Calculated properties

According to DFT (PBEsol), tetragonal Al₂CuIr₄Mn in P4/mmm, No. 123 (remark: doubtful) has a net magnetisation per formula unit of 0.00 μ_B. According to DFT (r2SCAN), tetragonal Ni₄Co₄Mn in I4/mmm, No. 139 has a magnetic moment per formula unit of 13.64 μB.